Computed values

Co₂CdF₆ (P3̄1m, no. 162) | HSE06 | sizes of the largest moments within atomic spheres (Co) 2.66 μB
Ba3Fe3TaSi2O14 (P321) | HSE06 | sizes of the largest moments within atomic spheres (Fe) 3.85 μB | sizes of the largest moments within atomic spheres (O) 0.16 μB
WLuSr₂O₆ (C2/m, no. 12) | HSE06 | sizes of the largest moments within atomic spheres (W) 0.41 μB
OsAcCaO₆ (P312, no. 149) | HSE06 | sizes of the largest moments within atomic spheres (Os) 0.44 μB
Ba3Rh2O7 (I4/mmm) | HSE06 | sizes of the largest moments within atomic spheres (Rh) 0.48 μB | sizes of the largest moments within atomic spheres (O) 0.16 μB
ULa₃O₇ (Cmcm, no. 63) | HSE06 | sizes of the largest moments within atomic spheres (U) 0.87 μB
AlCuFrF₆ (Imma, no. 74) | HSE06 | sizes of the largest moments within atomic spheres (Cu) 0.84 μB
Ba3InZr2O9 (P-3m1) | HSE06 | sizes of the largest moments within atomic spheres (O) 0.13 μB
TiMn₃MgO₈ (P1, no. 1) | HSE06 | sizes of the largest moments within atomic spheres (Mn) 3.29 μB
RaUP₂O₈ (C2/c, no. 15) | HSE06 | sizes of the largest moments within atomic spheres (U) 1.73 μB
NpMnBr₆ (R3̄, no. 148) | HSE06 | sizes of the largest moments within atomic spheres (Mn) 4.55 μB | sizes of the largest moments within atomic spheres (Np) 3.03 μB
LiFeF3 (P21/m) | HSE06 | sizes of the largest moments within atomic spheres (Fe) 3.46 μB